tetragonal CaF₆LiPd (space group No. 102) / r2SCAN / nearest-neighbour bond length d(Pd–F) 1.93 Å / nearest-neighbour bond length d(Li–F) 1.99 Å / nearest-neighbour bond length d(Ca–F) 2.18 Å
tetragonal GaTi₅Zn₄ (space group No. 123) / r2SCAN / nearest-neighbour bond length d(Ti–Zn) 2.78 Å / shortest Ga–Ga bond length 2.81 Å
RaRu2Xe5F22 (space group Fmmm) / r2SCAN / nearest-neighbour bond length d(Ru–F) 1.86 Å / nearest-neighbour bond length d(Xe–F) 2.01 Å / nearest-neighbour bond length d(Ra–F) 2.81 Å
cubic Ca₂PbZn (space group No. 225) / r2SCAN / nearest-neighbour bond length d(Ca–Pb) 3.28 Å / nearest-neighbour bond length d(Ca–Zn) 3.28 Å
monazite-type O₄SiTh / r2SCAN / nearest-neighbour bond length d(Si–O) 1.62 Å / nearest-neighbour bond length d(Th–O) 2.39 Å
tetragonal NaSbZn (space group No. 129) / r2SCAN / nearest-neighbour bond length d(Zn–Sb) 2.76 Å / nearest-neighbour bond length d(Na–Sb) 3.23 Å
tetragonal PdRhTa₂ (space group No. 139) / r2SCAN / nearest-neighbour bond length d(Ta–Pd) 2.81 Å / nearest-neighbour bond length d(Ta–Rh) 2.81 Å
tetragonal RhSr₂Zn₅ (space group No. 107) / r2SCAN / nearest-neighbour bond length d(Rh–Zn) 2.46 Å / shortest Zn–Zn bond length 2.55 Å / nearest-neighbour bond length d(Sr–Zn) 3.19 Å